DFT results

According to r²SCAN, Cu15Zn4In (space group P4/mmm) has a real part of the relative permittivity at 633 nm of -13 and an imaginary part of the relative permittivity at 633 nm of 3.5.
At the r²SCAN level, Ti4V2Ga3C3 (space group C2/c, no. 15) shows a D(E_F) of 0.44 per eV per atom.
According to r2SCAN+SOC, ordered YSBr0.5Cl0.5 (space group Pmm2, no. 25) has a spin-splitting energy ΔE (VB) of 0.00 meV and a conduction band spin-splitting energy of 0.00 meV.
According to r2SCAN+rVV10 with HSE06 band edges, a vacant mercury site (Va_{Hg}) in Mg2HgSe3 (space group Cc, no. 9) (under the most favorable growth conditions for the defect) has a defect formation energy at the valence band maximum (q = +3) of 1.29 eV, a defect formation energy at the valence band maximum (q = +2) of 1.08 eV, a defect formation energy at the valence band maximum (q = +1) of 2.42 eV, a defect formation energy at the valence band maximum (q = 0) of 2.56 eV, a defect formation energy at the valence band maximum (q = -1) of 2.94 eV and a defect formation energy at the valence band maximum (q = -2) of 4.30 eV.